Formula; Space group; Functional; Result
Ti4GaAl; P4/mmm; r²SCAN; "formation energy relative to the convex hull 62 meV/atom; cohesive energy 4.54 eV per atom; Fermi-level density of states 0.55 per eV per atom; band-structure Sommerfeld coefficient γ_band 7.80 mJ/(mol K²); ρ_calc 4.87 g/cm³"
CaCoGe3; I4mm; r²SCAN; "formation energy relative to the convex hull 31 meV/atom; cohesive energy 4.04 eV per atom; Fermi-level density of states 0.36 per eV per atom; band-structure Sommerfeld coefficient γ_band 4.25 mJ/(mol K²); ρ_calc 5.91 g/cm³"
monoclinic Zr2RhAu6; C2/m, no. 12; r²SCAN; "formation energy relative to the convex hull 58 meV/atom; cohesive energy 4.63 eV per atom; Fermi-level density of states 0.37 per eV per atom; band-structure Sommerfeld coefficient γ_band 7.92 mJ/(mol K²); ρ_calc 15.2 g/cm³; spin-orbit-corrected formation energy per atom -0.502 eV per atom"
monoclinic ZrTi3Ni2; C2/m, no. 12; r²SCAN; "formation energy relative to the convex hull 83 meV/atom; cohesive energy 5.05 eV per atom; Fermi-level density of states 0.81 per eV per atom; band-structure Sommerfeld coefficient γ_band 11.52 mJ/(mol K²); ρ_calc 6.24 g/cm³"
Ba5SrZn4; P4/mmm; r²SCAN; "formation energy relative to the convex hull 36 meV/atom; cohesive energy 1.92 eV per atom; Fermi-level density of states 0.79 per eV per atom; band-structure Sommerfeld coefficient γ_band 18.6 mJ/(mol K²); ρ_calc 4.41 g/cm³"
monoclinic BaAgGa; C2/m, no. 12; r²SCAN; "formation energy relative to the convex hull 68 meV/atom; cohesive energy 2.95 eV per atom; Fermi-level density of states 0.41 per eV per atom; band-structure Sommerfeld coefficient γ_band 2.85 mJ/(mol K²); ρ_calc 6.26 g/cm³"
monoclinic Ni4GeSi3; P2_1/m, no. 11; r²SCAN; "formation energy relative to the convex hull 23 meV/atom; cohesive energy 4.97 eV per atom; Fermi-level density of states 0.26 per eV per atom; band-structure Sommerfeld coefficient γ_band 4.96 mJ/(mol K²); ρ_calc 6.64 g/cm³"
tetragonal VFe5Al2; I4/mmm, no. 139; r²SCAN; "formation energy relative to the convex hull 92 meV/atom; cohesive energy 4.53 eV per atom; Fermi-level density of states 0.60 per eV per atom; band-structure Sommerfeld coefficient γ_band 11.36 mJ/(mol K²); ρ_calc 6.38 g/cm³"
cubic ScMgPd2; Fm-3m, no. 225; r²SCAN; "formation energy relative to the convex hull 0.0 meV/atom; cohesive energy 4.32 eV per atom; Fermi-level density of states 0.57 per eV per atom; band-structure Sommerfeld coefficient γ_band 5.36 mJ/(mol K²); ρ_calc 6.95 g/cm³"
Sr4V3O10; Immm; r2SCAN+U; "formation energy relative to the convex hull 10 meV/atom; Fermi-level density of states 0.13 per eV per atom; band-structure Sommerfeld coefficient γ_band 5.4 mJ/(mol K²); ρ_calc 5.31 g/cm³"
rhombohedral YAu2Zn2Ga2; R-3m, no. 166; r²SCAN; "formation energy relative to the convex hull 84 meV/atom; cohesive energy 3.23 eV per atom; Fermi-level density of states 0.33 per eV per atom; band-structure Sommerfeld coefficient γ_band 5.46 mJ/(mol K²); ρ_calc 9.82 g/cm³; spin-orbit-corrected formation energy per atom -0.445 eV per atom"
Y6Si2AsSe3; C2/m; r²SCAN; "formation energy relative to the convex hull 4 meV/atom; cohesive energy 5.40 eV per atom; Fermi-level density of states 0.18 per eV per atom; band-structure Sommerfeld coefficient γ_band 5.0 mJ/(mol K²); ρ_calc 5.04 g/cm³"
monoclinic Ca8CuAu2; Cm, no. 8; r²SCAN; "formation energy relative to the convex hull 89 meV/atom; cohesive energy 2.79 eV per atom; Fermi-level density of states 0.80 per eV per atom; band-structure Sommerfeld coefficient γ_band 20.7 mJ/(mol K²); ρ_calc 3.62 g/cm³; spin-orbit-corrected formation energy per atom -0.308 eV per atom"
orthorhombic NbCoRuPt; Pmmm, no. 47; r²SCAN; "formation energy relative to the convex hull 45 meV/atom; cohesive energy 6.17 eV per atom; Fermi-level density of states 0.49 per eV per atom; band-structure Sommerfeld coefficient γ_band 4.60 mJ/(mol K²); ρ_calc 13.07 g/cm³; spin-orbit-corrected formation energy per atom -0.382 eV per atom"
Ti9Fe2Ru18B8; P4/mbm; r²SCAN; "formation energy relative to the convex hull 2 meV/atom; cohesive energy 6.40 eV per atom; Fermi-level density of states 0.28 per eV per atom; band-structure Sommerfeld coefficient γ_band 24.1 mJ/(mol K²); ρ_calc 8.90 g/cm³"
orthorhombic PtRuO4; Cmmm, no. 65; r²SCAN; "formation energy relative to the convex hull 7 meV/atom; cohesive energy 4.81 eV per atom; Fermi-level density of states 0.06 per eV per atom; band-structure Sommerfeld coefficient γ_band 0.78 mJ/(mol K²); ρ_calc 9.30 g/cm³; spin-orbit-corrected formation energy per atom -0.940 eV per atom"
orthorhombic MoIrPt2; Pmm2, no. 25; r²SCAN; "formation energy relative to the convex hull 84 meV/atom; cohesive energy 6.28 eV per atom; Fermi-level density of states 0.67 per eV per atom; band-structure Sommerfeld coefficient γ_band 6.36 mJ/(mol K²); ρ_calc 18.83 g/cm³; spin-orbit-corrected formation energy per atom -0.235 eV per atom"
orthorhombic Ca8Cu3In4N5; Immm, no. 71; r²SCAN; "formation energy relative to the convex hull 0.0 meV/atom; cohesive energy 3.83 eV per atom; Fermi-level density of states 0.12 per eV per atom; band-structure Sommerfeld coefficient γ_band 5.6 mJ/(mol K²); ρ_calc 4.43 g/cm³"
monoclinic La6RhAu3; P2_1/c, no. 14; r²SCAN; "formation energy relative to the convex hull 76 meV/atom; cohesive energy 4.60 eV per atom; Fermi-level density of states 0.96 per eV per atom; band-structure Sommerfeld coefficient γ_band 22.5 mJ/(mol K²); ρ_calc 8.03 g/cm³; spin-orbit-corrected formation energy per atom -0.688 eV per atom"
NaEuCoH6; F-43m; r²SCAN; "formation energy relative to the convex hull 0.0 meV/atom; cohesive energy 2.93 eV per atom; Fermi-level density of states 0.17 per eV per atom; band-structure Sommerfeld coefficient γ_band 3.60 mJ/(mol K²); ρ_calc 4.46 g/cm³"
orthorhombic La2Ga3Ge; Fmmm, no. 69; r²SCAN; "formation energy relative to the convex hull 0.0 meV/atom; cohesive energy 4.23 eV per atom; Fermi-level density of states 0.36 per eV per atom; band-structure Sommerfeld coefficient γ_band 5.16 mJ/(mol K²); ρ_calc 6.59 g/cm³"
cubic TiTaMoRu; F-43m, no. 216; r²SCAN; "formation energy relative to the convex hull 80 meV/atom; cohesive energy 6.58 eV per atom; Fermi-level density of states 0.87 per eV per atom; band-structure Sommerfeld coefficient γ_band 8.16 mJ/(mol K²); ρ_calc 11.37 g/cm³; spin-orbit-corrected formation energy per atom -0.441 eV per atom"
CsPtNpS3; Cmcm; r2SCAN+rVV10; "formation energy relative to the convex hull 84 meV/atom; cohesive energy 4.90 eV per atom; Fermi-level density of states 0.31 per eV per atom; band-structure Sommerfeld coefficient γ_band 4.32 mJ/(mol K²); ρ_calc 7.15 g/cm³; spin-orbit-corrected formation energy per atom -1.376 eV per atom"
Ca2PtGeSi2; Fmmm; r²SCAN; "formation energy relative to the convex hull 9 meV/atom; cohesive energy 4.67 eV per atom; Fermi-level density of states 0.32 per eV per atom; band-structure Sommerfeld coefficient γ_band 4.56 mJ/(mol K²); ρ_calc 5.28 g/cm³; spin-orbit-corrected formation energy per atom -0.821 eV per atom"
monoclinic Ba4SbBr3; P2/c, no. 13; r2SCAN+rVV10; "formation energy relative to the convex hull 29 meV/atom; cohesive energy 3.86 eV per atom; Fermi-level density of states 0.48 per eV per atom; band-structure Sommerfeld coefficient γ_band 9.04 mJ/(mol K²); ρ_calc 4.98 g/cm³; spin-orbit-corrected formation energy per atom -1.839 eV per atom"
Hf5MnRh4; P4/mmm; r²SCAN; "formation energy relative to the convex hull 49 meV/atom; cohesive energy 6.42 eV per atom; Fermi-level density of states 0.59 per eV per atom; band-structure Sommerfeld coefficient γ_band 13.9 mJ/(mol K²); ρ_calc 13.37 g/cm³; spin-orbit-corrected formation energy per atom -0.745 eV per atom"
tetragonal BaIn2Ge2; I4/mmm, no. 139; r²SCAN; "formation energy relative to the convex hull 44 meV/atom; cohesive energy 3.32 eV per atom; Fermi-level density of states 0.32 per eV per atom; band-structure Sommerfeld coefficient γ_band 3.75 mJ/(mol K²); ρ_calc 6.27 g/cm³"
orthorhombic Rh8SnSb2; Immm, no. 71; r²SCAN; "formation energy relative to the convex hull 51 meV/atom; cohesive energy 4.97 eV per atom; Fermi-level density of states 0.54 per eV per atom; band-structure Sommerfeld coefficient γ_band 14.1 mJ/(mol K²); ρ_calc 11.14 g/cm³; spin-orbit-corrected formation energy per atom -0.253 eV per atom"
Pt3Ge; Cmcm; r²SCAN; "formation energy relative to the convex hull 78 meV/atom; cohesive energy 5.47 eV per atom; Fermi-level density of states 0.43 per eV per atom; band-structure Sommerfeld coefficient γ_band 4.04 mJ/(mol K²); ρ_calc 17.28 g/cm³; spin-orbit-corrected formation energy per atom -0.202 eV per atom"
tetragonal LaB2C2; I4/mcm, no. 140; r²SCAN; "formation energy relative to the convex hull 0.0 meV/atom; cohesive energy 6.83 eV per atom; Fermi-level density of states 0.16 per eV per atom; band-structure Sommerfeld coefficient γ_band 1.85 mJ/(mol K²); ρ_calc 5.27 g/cm³"
hexagonal Ba2Cu2AsP; P-6m2, no. 187; r²SCAN; "formation energy relative to the convex hull 6 meV/atom; cohesive energy 3.91 eV per atom; Fermi-level density of states 0.10 per eV per atom; band-structure Sommerfeld coefficient γ_band 1.44 mJ/(mol K²); ρ_calc 5.80 g/cm³"
monoclinic ZrNiSi; P2_1/m, no. 11; r²SCAN; "formation energy relative to the convex hull 16 meV/atom; cohesive energy 5.92 eV per atom; Fermi-level density of states 0.32 per eV per atom; band-structure Sommerfeld coefficient γ_band 2.31 mJ/(mol K²); ρ_calc 6.64 g/cm³"